Simulation summary

Compound, Symmetry, System, Method, Remark, Result
CdBeS₂, "I-42d, no. 122", Va(S), r2SCAN with HSE06 band edges, -, ε(0/2+) − Ev 1.44 eV; Ec − ε(0/2+) 2.08 eV
two-layer pseudowollastonite (CaSiO3), C2/c, interstitial O, DFT-HSE06, -, ε(1+/2+) − Ev 0.63 eV; Ec − ε(1+/2+) 5.91 eV; ε(0/1+) − Ev 0.86 eV; Ec − ε(0/1+) 5.68 eV; ε(2-/0) − Ev 2.65 eV; Ec − ε(2-/0) 3.89 eV
non-crystalline Zr₃₃.₃₃O₆₆.₆₇ (at.%), -, "P(Zr), mean across sites", DFT-HSE06, this method failed its lab check; a learned potential made the glass, ε(0/1+) − Ev 4.58 eV; Ec − ε(0/1+) 0.63 eV; ε(1-/0) − Ev 3.03 eV; Ec − ε(1-/0) 2.17 eV; ε(1-/1+) − Ev 3.81 eV; Ec − ε(1-/1+) 1.40 eV
CuSbS₃, "R-3, no. 148", Va(Cu), r2SCAN+rVV10 with HSE06 band edges, -, ε(1-/0) − Ev 0.85 eV; Ec − ε(1-/0) 0.02 eV
LaSb3O9, Cmcm, La vacancy, DFT-HSE06, -, ε(3-/1-) − Ev 1.21 eV; Ec − ε(3-/1-) 2.30 eV
Ba₅Si₂N₆, "P2₁2₁2₁, no. 19", "Va(Si), at (0.19, 0.38, 0.15), Wyckoff 4a", r2SCAN with HSE06 band edges, -, ε(2+/4+) − Ev 0.45 eV; Ec − ε(2+/4+) 2.02 eV
non-crystalline Al₅₀N₅₀ (at.%), -, "Fᵢ, mean across sites", DFT-r2SCAN, the same calculation in HSE06 failed its lab check in oxides; a learned potential made the glass, ε(1-/0) − Ev 0.30 eV
ordered In₀.₇₅Al₀.₂₅N, "Cm, no. 8", "Sn(In), at (0.49, 0, 0.49), Wyckoff 2a", DFT-HSE06, further charges may be stable, ε(0/1+) − Ev 1.40 eV; Ec − ε(0/1+) 0.01 eV
β-K2SO4-type dibarium silicate, -, "F(O), crystallographic site 4c, frac. coords. [0.19, 0.25, 0.43]", DFT-HSE06, -, ε(1-/1+) − Ev 4.84 eV; Ec − ε(1-/1+) 1.59 eV
Ho2Si4CN6, P21/c, C vacancy, r2SCAN with HSE06 band edges, further charges may be stable; 4f levels left out, ε(1-/0) − Ev 3.38 eV; Ec − ε(1-/0) 1.04 eV; ε(2-/1-) − Ev 3.54 eV; Ec − ε(2-/1-) 0.89 eV; ε(3-/2-) − Ev 4.36 eV; Ec − ε(3-/2-) 0.06 eV
DyBi2O4I, P4/mmm, O vacancy, DD-RSH-CAM, further charges may be stable; 4f levels left out, ε(0/2+) − Ev 2.11 eV; Ec − ε(0/2+) 0.49 eV
BeCu2SiTe4, "I-42m, #121", Cu-site Sm, r2SCAN+rVV10 with HSE06 band edges, further charges may be stable; 4f levels left out, ε(1+/2+) − Ev 0.23 eV; Ec − ε(1+/2+) 0.59 eV; ε(0/1+) − Ev 0.32 eV; Ec − ε(0/1+) 0.50 eV
monoclinic hafnium dioxide, -, La(Hf)–Si(Hf) pair, DFT-HSE06, the host may rearrange around La_Hf–Si_Hf(+2), ε(0/2+) − Ev 0.34 eV; Ec − ε(0/2+) 5.35 eV
Ba4MgSi2N6, Fddd, "La on Ba's site, site 16g at 0.12 0.12 0.29", r2SCAN with HSE06 band edges, further charges may be stable, ε(0/1+) − Ev 2.53 eV; Ec − ε(0/1+) 0.02 eV
Ca₂Al₂Hf₂O₉, "Pbcn, no. 60", Sc(Hf), r2SCAN with HSE06 band edges, -, ε(1-/0) − Ev 1.53 eV; Ec − ε(1-/0) 5.31 eV
cubic yttrium(III) oxide, -, Al(Y)–F(O) pair, DFT-r2SCAN, -, ε(1+/2+) − Ev -0.01 eV; ε(0/1+) − Ev 4.20 eV; ε(1-/0) − Ev 4.41 eV